First-principles data

[r²SCAN] TbNbO4 (P2/c) (remark: 4f moments left out): net spin moment = 0.00 μB per atom
[r²SCAN] trigonal In₂Mg₂Se₄S (No. 164): net spin moment = 0.00 μB per atom
[r2SCAN+rVV10] TlCuPu2Se4 (Cmcm): net spin moment = 0.00 μB per atom
[r²SCAN] monoclinic V₂TiEuO₈ (No. 5): net spin moment = 0.58 μB per atom
[r²SCAN] trigonal Nb₁₄GaLi₁₃O₂₈ (No. 147): net spin moment = 0.00 μB per atom
[HSE] WPt2Ni, (100) film, about 10 Å thick ({110} on the underlying tetragonal axes), with Co for the outermost Ni: net spin moment = 0.13 μB per atom
[r²SCAN] orthorhombic Ga₃Ni₅CoGeAs₂ (No. 31) (remark: the magnetic order is undecided): net spin moment = 0.03 μB per atom
[r²SCAN] MnPtAl (P63/mmc): net spin moment = 1.34 μB per atom
[r2SCAN+rVV10] Tl2NbCl6 (I4/mmm): net spin moment = 0.00 μB per atom
[r²SCAN] tetragonal HgTi (No. 129): net spin moment = 0.00 μB per atom
[r²SCAN] hexagonal Zr₃AsTe₃ (No. 176): net spin moment = 0.00 μB per atom
[r2SCAN+U] tetragonal Np₃YRb₄O₁₂ (No. 139): net spin moment = 0.00 μB per atom
[r2SCAN+U] triclinic ZrPdCoO₆ (No. 2): net spin moment = 0.00 μB per atom
[HSEsol] orthorhombic cadmium titanate (No. 33): net spin moment = 0.00 μB per atom
[r2SCAN+U] orthorhombic Ni₂Sr₃O₅ (No. 71): net spin moment = 0.00 μB per atom
[GGA-PBEsol] orthorhombic FeLa₃O₆ (No. 36), FM spin arrangement: net spin moment = 0.50 μB per atom
[r²SCAN] orthorhombic FeZrP (No. 62): net spin moment = 0.00 μB per atom
[r²SCAN] hexagonal Ag₃RuY₁₀ (No. 194): net spin moment = 0.05 μB per atom
[DFT-LDA] trigonal Mn₂TiTe₆ (No. 164): net spin moment = 0.58 μB per atom
[AM05] rhombohedral HgMnSe₂ (No. 166): net spin moment = 0.65 μB per atom
[vdW-DF3-opt2] rhombohedral Fe₃Y (No. 166): net spin moment = 1.26 μB per atom [measured: saturation moment per atom 1.25 μB]
[r2SCAN+rVV10] GdFeO3-type barium zirconium sulfide: net spin moment = 0.00 μB per atom
[r²SCAN] tetragonal Ti₃Te (No. 82): net spin moment = 0.04 μB per atom
[PBE0] tetragonal barium peroxide (No. 139): net spin moment = 0.00 μB per atom